Computed values

CuFeAu2O6 [C2/c, No. 15] | r2SCAN+U | nearest-neighbour bond length d(Cu–O): 1.92 Å | nearest-neighbour bond length d(Fe–O): 1.92 Å | nearest-neighbour bond length d(Au–O): 1.95 Å
Ca2Ni7ZnAs3 [I-4m2, No. 119] | DFT (r2SCAN) | nearest-neighbour bond length d(Ni–As): 2.26 Å | nearest-neighbour spacing d(Ni–Ni): 2.45 Å | nearest-neighbour bond length d(Ni–Zn): 2.45 Å | nearest-neighbour bond length d(Ca–As): 3.00 Å
Hf5Zr [P-62m, No. 189] | DFT (r2SCAN) | nearest-neighbour spacing d(Hf–Hf): 3.13 Å | nearest-neighbour bond length d(Hf–Zr): 3.15 Å
LaNiCu [Pmma, No. 51] | DFT (r2SCAN) | nearest-neighbour spacing d(Ni–Ni): 2.37 Å | nearest-neighbour bond length d(Ni–Cu): 2.42 Å | nearest-neighbour bond length d(La–Ni): 3.02 Å
Zr6VGa2 [P-62m, No. 189] | DFT (r2SCAN) | nearest-neighbour bond length d(Zr–V): 2.70 Å | nearest-neighbour bond length d(Zr–Ga): 2.82 Å
C18H15ClN2 [P-1] | r2SCAN+rVV10 | nearest-neighbour bond length d(C–H): 1.08 Å | nearest-neighbour bond length d(C–N): 1.28 Å | nearest-neighbour spacing d(C–C): 1.37 Å | nearest-neighbour bond length d(C–Cl): 1.73 Å
Hf5VSb2 [I4/mcm, No. 140] | DFT (r2SCAN) | nearest-neighbour bond length d(Hf–V): 2.77 Å | nearest-neighbour spacing d(Hf–Hf): 2.78 Å | nearest-neighbour bond length d(Hf–Sb): 2.88 Å
Ni2Pt8Cu [C2/m, No. 12] | DFT (r2SCAN) | nearest-neighbour bond length d(Ni–Pt): 2.62 Å | nearest-neighbour bond length d(Pt–Cu): 2.68 Å
LiInCl2 [Ima2, No. 46] | r2SCAN+rVV10 | nearest-neighbour bond length d(Li–Cl): 2.30 Å | nearest-neighbour bond length d(In–Cl): 2.81 Å
FeIrCuZn [I-4m2, No. 119] | DFT (r2SCAN) | nearest-neighbour bond length d(Fe–Cu): 2.57 Å | nearest-neighbour bond length d(Fe–Ir): 2.57 Å | nearest-neighbour bond length d(Ir–Zn): 2.57 Å
SrCaZnAsP [Cmc21, No. 36] | DFT (r2SCAN) | nearest-neighbour bond length d(Zn–As): 2.53 Å | nearest-neighbour bond length d(Zn–P): 2.55 Å | nearest-neighbour bond length d(Ca–As): 2.88 Å | nearest-neighbour bond length d(Sr–As): 3.12 Å
Sc2RuGa [P4/mmm] | DFT (r2SCAN) | nearest-neighbour bond length d(Sc–Ru): 2.77 Å | nearest-neighbour bond length d(Sc–Ga): 2.90 Å
CsTlUTe3 [P21/m, No. 11] | r2SCAN+rVV10 | nearest-neighbour bond length d(U–Te): 2.97 Å | nearest-neighbour bond length d(Tl–Te): 3.11 Å | nearest-neighbour bond length d(Cs–Te): 3.79 Å
NaBiWMoO8 [I-4, No. 82] | DFT (r2SCAN) | nearest-neighbour bond length d(Mo–O): 1.78 Å | nearest-neighbour bond length d(W–O): 1.79 Å | nearest-neighbour bond length d(Bi–O): 2.44 Å | nearest-neighbour bond length d(Na–O): 2.49 Å
La3Mg2Ag [Cmmm] | DFT (r2SCAN) | nearest-neighbour bond length d(La–Ag): 3.25 Å | nearest-neighbour bond length d(La–Mg): 3.39 Å
LaAg2Cl5 [C2/c, No. 15] | r2SCAN+rVV10 | nearest-neighbour bond length d(Ag–Cl): 2.60 Å | nearest-neighbour bond length d(La–Cl): 2.76 Å